Calculated properties

| Compound | Symmetry | System | Method | Result |
|---|---|---|---|---|
| NaInSe2O8 | C2/m | (001) surface | band alignment in G0W0 (on r²SCAN's bands) | surface ionisation energy by G0W0 at the most stable face 8.39 eV; surface electron affinity by G0W0 2.65 eV |
| calcium scandate | Pnma | (001) surface | G₀W₀@r²SCAN, with the vacuum from r²SCAN | surface ionisation energy by G0W0 at the most stable face 7.28 eV; surface electron affinity by G0W0 at the most stable face 1.20 eV |